With DD-RSH-CAM, we obtain for N on O's site in Li2TaNbO6 in R3 (site 9b at 0.05 0.7 0.28) an E(3+/2+) - E$_{VBM}$ of 2.84 eV and an E$_{CBM}$ - E(3+/2+) of 3.47 eV.
Calculations on cubic CeLi$_2$In in Fm$\bar{3}$m, no. 225 with AM05 yield a DOS within ~0.2 eV of E$_F$ of 2.775 states/eV per atom, a Fermi velocity averaged over the Fermi surface of 0.501 10⁵ m/s, a spin polarization near E$_F$ of 88.67 % and a largest atomic spin magnetic moment of 0.842 μ_B.
With DFT-r2SCAN, we obtain for NdNi2Si2 in I4/mmm a bulk elastic modulus of 136 GPa.
Calculations on Ca2NbPt3Si4 in P-4m2 with DFT-r2SCAN yield an interband imaginary permittivity ε″ at 3 eV of 8.8 and an interband imaginary permittivity ε″ at 5 eV of 8.6.
Calculations on a neutral Cu vacancy in CsRbCuAs in Pmn21 (Cu-rich) with DFT-r2SCAN yield a formation energy of 0.36 eV.
With DFT-r2SCAN, we obtain for rhombohedral Li$_2$Ba$_2$TeO$_6$ in R$\bar{3}$m, no. 166 a magnitude of C$_Q$(Ba) of 41.3 MHz, a highest Ba NQR frequency of 20.6 MHz, a zz component of the Te electric-field-gradient tensor in its principal axis system of -0.034 ×10²¹ V/m², an electric field gradient asymmetry η at the tellurium nucleus of 0.00, a zz component of the O electric-field-gradient tensor in its principal axis system of 10.0 ×10²¹ V/m² and an electric field gradient asymmetry η at the oxygen nucleus of 0.04.
Calculations on hexagonal CaAgAs in P$\bar{6}$2m, no. 189 with DFT-r2SCAN yield a density of states at the Fermi level of 0.003 per eV per atom.
Calculations on monoclinic NiPd$_2$Sn$_6$ in P2$_1$/c, no. 14 with DFT-r2SCAN yield a N(E$_F$) including spin-orbit coupling of 0.37 per eV per atom.
Calculations on monoclinic CoNi in C2, no. 5 with DFT-r2SCAN yield a volume per atom of 10.6 Å³/atom.
With DFT-r2SCAN, we obtain for tetragonal Sc$_2$HfRh$_9$ in P4/mmm, no. 123 a rigidity modulus of 102 GPa, a Young's modulus of 264 GPa, a Poisson ratio of 0.30, a density of 11.1 g/cc, a bulk modulus −V(∂P/∂V) of 215 GPa and an A$_U$ of 0.71.
With r2SCAN+rVV10, we obtain for tetragonal Sr$_2$InBi$_5$ in I4/mmm, no. 139 an occupation n_5s per In atom of 1.6, a mean energy of the filled indium 5s states measured from the Fermi level of -4.75 eV, an occupation n_5p per In atom of 1.9, an occupation n_6s per Bi atom of 1.9, a mean energy of the filled bismuth 6s states measured from the Fermi level of -10.83 eV and an occupation n_6p per Bi atom of 3.5.
With r2SCAN+rVV10 shifted to the HSE06 gap, we obtain for tetragonal Cs$_3$PdCl$_7$ in P4/mbm, no. 127 a calculated excess of the optical onset over the energy gap of 0.06 eV, an optical absorption edge at 10 μm⁻¹ (direct transitions only) of 3.14 eV, an α$_{dir}$(589 nm) of 0.00 per μm and a theoretical maximum power conversion efficiency of a 0.5 μm thick solar cell from direct absorption of 14.1 %.
With DFT-HSE06, we obtain for the orthorhombic HfZr$_2$N (100) surface in Cmc2$_1$, no. 36 (slab thickness = 4.8 Å) a WF of 3.20 eV.
With DFT-r2SCAN, we obtain for V2Pd5Pt5 in C2/m a size of the spin moment per vanadium atom with spin-orbit interaction included of 1.20 μ_B.
With DFT-PBEsol, we obtain for trigonal MgBe$_5$S$_2$Te$_4$ in P3m1, no. 156 (-1.5% [0001] uniaxial strain) a lowest optical-branch frequency at the BZ center (negative for an imaginary mode) of 25.87 1/cm.
Calculations on tetragonal Li$_2$InGaSe$_4$ in I$\bar{4}$2m, no. 121 with DFT-PBEsol (remark: doubtful) yield a speed of sound (shear waves, polycrystal) of 1.624 km/s and a θ$_D$ from the mean sound velocity of 187.4 K.